First-principles data

| Compound | Symmetry | Theory | Elastic stiffness constant C$_{11}$ [GPa] | Elastic stiffness constant C$_{12}$ [GPa] | Elastic stiffness constant C$_{13}$ [GPa] | Elastic stiffness constant C$_{22}$ [GPa] | Elastic stiffness constant C$_{23}$ [GPa] | Elastic stiffness constant C$_{33}$ [GPa] |
|---|---|---|---|---|---|---|---|---|
| Sr$_{2}$IrCuGa$_{4}$ | Amm2 | r2SCAN | 108 | 59.8 | 33.6 | 130 | 32.4 | 86.7 |